Computed values

[r2SCAN+rVV10] Nb-Ga-Al compound NbGa2Al [I-4m2, tetragonal]: volume of the conventional unit cell = 124.4 Å³, number of formula units Z = 2
[PBE+D3(BJ)] W2SSe3 [P3m1, trigonal]: volume of the conventional unit cell (6 atoms) = 115.3 Å³
[DFT-PBEsol] In3PAsSb [Imm2, orthorhombic]: volume of the conventional unit cell (12 atoms) = 348.5 Å³
[DFT-r2SCAN] GaBSbAs [Pmm2, orthorhombic]: volume of the conventional unit cell (Z = 1) = 82.22 Å³, volume per atom = 20.56 Å³
[CHGNet 0.3.0 (machine-learned potential)] magnesium cadmium zinc oxide (MgCd3Zn4O8) [P3m1, trigonal]: volume of the conventional unit cell = 225.4 Å³, number of atoms in the cell = 16
[HISS] strontium gold silicide (Sr2Au3Si) [R-3m, rhombohedral]: volume of the conventional unit cell (hexagonal axes, 18 atoms) = 398.1 Å³, volume per atom = 22.11 Å³
[r2SCAN+rVV10] Br2ClF [P2_1/m, monoclinic]: volume of the conventional unit cell (Z = 2) = 201.9 Å³
[DFT-HSE06] B4As3N [P-43m]: volume of the conventional unit cell = 91.00 Å³, number of formula units Z = 1
[MACE-MPA-0 (machine-learned potential)] PbGeSi [P3m1, trigonal]: volume of the conventional unit cell (Z = 4) = 335.8 Å³
[DFT-r2SCAN] AgGa2SbTe2 [I-4m2, tetragonal]: volume of the conventional unit cell (12 atoms) = 362.3 Å³, volume per atom = 30.19 Å³
[AM05] CaB2C2 [Pnnm]: volume of the conventional unit cell = 108.8 Å³, number of atoms in the cell = 10
[DFT-PBE] platinum cobalt silicide (Pt3Co5Si8) [Cm, monoclinic]: volume of the conventional unit cell (32 atoms) = 419.4 Å³, volume per atom = 13.11 Å³